r2SCAN gives HgGeBi2 in I-42d a cell volume V of 561.5 Å³ and a number of formula units Z of 4.
BLYP predicts that Nd3Ga3Ge2O10S3 in P-62c has a cell volume V (42 atoms) of 691.3 Å³ and a volume per atom of 16.46 Å³.
N12 predicts that ZnCo2Ga in Fm-3m has a cell volume (Z = 4) of 182.1 Å³ and a volume per atom of 11.38 Å³.
r2SCAN+rVV10 gives AgTeSe in I4mm a unit cell volume of 288.4 Å³, a number of formula units Z of 4 and a volume per atom of 24.03 Å³.
r2SCAN predicts that La2CrO6 in P-1 has a volume of the conventional unit cell (Z = 4) of 519.5 Å³.
PBEsol gives SnGe3Si12 in Cm a unit-cell volume of 680.6 Å³, a number of formula units Z of 2 and a volume per atom of 21.27 Å³.
r2SCANh predicts that Na4SnS4 in P-421c has a cell volume of 425.0 Å³ and a number of atoms in the cell of 18.
r2SCAN+U predicts that Ba2MnFeO6 in R-3m has a unit-cell volume (hexagonal axes) of 778.8 Å³ and a number of atoms in the cell of 60.
PBEsol gives Ca3SiO in Imma a unit cell volume of 406.4 Å³, a number of atoms in the cell of 20 and a volume per atom of 20.32 Å³.
rev-vdW-DF2 predicts that ScWN3 in Pm has a volume of the unit cell (5 atoms) of 67.98 Å³.
r2SCAN predicts that Cs4SiS4 in P42/nmc has a unit cell volume (Z = 2) of 649.6 Å³.
r2SCAN gives Nb4N5 in I4/m a cell volume of 202.5 Å³ and a number of atoms in the cell of 18.
CHGNet 0.3.0+D3(BJ) (machine-learned potential) predicts that α-quartz SiO2 in P3221 has a volume of the conventional unit cell of 114.3 Å³ and a number of formula units Z of 3.
PBEsol gives Co4CuAgAl2 in Cmmm a unit cell volume (Z = 2) of 191.4 Å³.
r2SCAN gives SrAl2O4 in C2 a unit cell volume (28 atoms) of 385.9 Å³.
WC predicts that Mg3ZnS4 in P-43m has a unit-cell volume of 173.6 Å³ and a number of formula units Z of 1.